Computed values

Crystal	Space group	Method	Remark	Result	experiment
silver scandium hafnium sulfide (Ag<sub>2</sub>Sc<sub>2</sub>HfS<sub>6</sub>)	No. 162	DFT-r2SCAN	-	vibrational entropy (50 K) 56 J/(mol K); vibrational entropy (100 K) 134 J/(mol K); vibrational entropy (200 K) 270 J/(mol K); vibrational entropy (298 K) 365 J/(mol K); vibrational entropy (600 K) 549 J/(mol K); vibrational entropy (1000 K) 688 J/(mol K)	-
TlSCN	Pbcm	DFT-r2SCAN	-	isochoric heat capacity (50 K) 45.2 J/(mol K); isochoric heat capacity (100 K) 60.0 J/(mol K); isochoric heat capacity (200 K) 72.0 J/(mol K); isochoric heat capacity (298 K) 79.2 J/(mol K); isochoric heat capacity (600 K) 88.8 J/(mol K); isochoric heat capacity (1000 K) 94.0 J/(mol K)	-
A15 Cr<sub>3</sub>Ge	-	PBEsol+DMFT	-	electronic heat capacity coefficient γ 9.268 mJ/(mol K²)	-
magnesium chromium sulfide (MgCr<sub>4</sub>S<sub>8</sub>)	No. 160	DFT-r2SCAN	-	energy above hull 94 meV/atom; cohesive energy 4.00 eV/atom; states at Fermi level 0.23 per eV per atom; unenhanced Sommerfeld coefficient 7.2 mJ/(mol K²); density 3.41 g/cm³	-
SnI2	C2/m	r2SCAN+rVV10	-	vibrational entropy (50 K) 43.2 J/(mol K); vibrational entropy (100 K) 85.8 J/(mol K); vibrational entropy (200 K) 135.0 J/(mol K); vibrational entropy (298 K) 164.4 J/(mol K); vibrational entropy (600 K) 216.6 J/(mol K); vibrational entropy (1000 K) 254.7 J/(mol K)	standard entropy 168.6 J/(mol K)
palladium copper selenide (PdCuSe<sub>4</sub>)	No. 10	PBEsol+DMFT	-	electronic heat capacity coefficient γ 5.316 mJ/(mol K²)	-
barium praseodymium nickel oxide (BaPr<sub>2</sub>NiO<sub>5</sub>)	No. 71	r2SCAN+U	-	isochoric heat capacity (50 K) 45.9 J/(mol K); isochoric heat capacity (100 K) 100.8 J/(mol K); isochoric heat capacity (200 K) 164.7 J/(mol K); isochoric heat capacity (298 K) 191.7 J/(mol K); isochoric heat capacity (600 K) 215.1 J/(mol K); isochoric heat capacity (1000 K) 221.4 J/(mol K)	-
MgAg2Zn	P4/mmm	DFT-r2SCAN	-	energy above hull 21 meV/atom; cohesive energy 2.35 eV/atom; states at Fermi level 0.26 per eV per atom; unenhanced Sommerfeld coefficient 2.40 mJ/(mol K²); density 7.61 g/cm³	-
amorphous Hf74Ta18Ge8 oxide	-	r2SCAN+rVV10	a learned potential made the glass	vibrational entropy at 300 K 2.43 k_B per atom; zero-point energy 69.4 meV/atom	-
intermetallic Y<sub>2</sub>Au<sub>2</sub>In	No. 127	DFT-r2SCAN	-	energy above hull 0.0 meV/atom; cohesive energy 4.41 eV/atom; states at Fermi level 0.63 per eV per atom; unenhanced Sommerfeld coefficient 7.45 mJ/(mol K²); density 9.74 g/cm³; formation energy with spin-orbit coupling -0.939 eV/atom	-
Ba2EuIrO6	C2/m	DFT-r2SCAN	-	energy above hull 0.0 meV/atom; cohesive energy 5.49 eV/atom; states at Fermi level 0.28 per eV per atom; unenhanced Sommerfeld coefficient 6.5 mJ/(mol K²); density 7.89 g/cm³; formation energy with spin-orbit coupling -2.465 eV/atom	-
hafnium niobium molybdenum carbide (HfNb<sub>2</sub>MoC<sub>4</sub>)	No. 12	PBEsol+DMFT	-	electronic heat capacity coefficient γ 8.512 mJ/(mol K²)	-
scandium manganese silicide (ScMn<sub>2</sub>Si<sub>2</sub>)	No. 57	DFT-r2SCAN	-	energy above hull 50 meV/atom; cohesive energy 4.49 eV/atom; states at Fermi level 0.48 per eV per atom; unenhanced Sommerfeld coefficient 5.60 mJ/(mol K²); density 4.88 g/cm³	-
intermetallic Ta<sub>2</sub>Co<sub>2</sub>Ag	No. 127	PBEsol+DMFT	-	electronic heat capacity coefficient γ 10.715 mJ/(mol K²)	-
intermetallic Ag<sub>5</sub>AuZn<sub>4</sub>	No. 12	DFT-r2SCAN	-	energy above hull 88 meV/atom; cohesive energy 2.36 eV/atom; states at Fermi level 0.25 per eV per atom; unenhanced Sommerfeld coefficient 5.8 mJ/(mol K²); density 9.94 g/cm³; formation energy with spin-orbit coupling -0.001 eV/atom	-
non-crystalline (In<sub>2</sub>O<sub>3</sub>)<sub>0.652</sub>(SnO<sub>2</sub>)<sub>0.261</sub>(Ga<sub>2</sub>O<sub>3</sub>)<sub>0.087</sub>	-	r2SCAN+rVV10	a learned potential made the glass	vibrational entropy at 300 K 2.61 k_B per atom; zero-point energy 62.4 meV/atom	-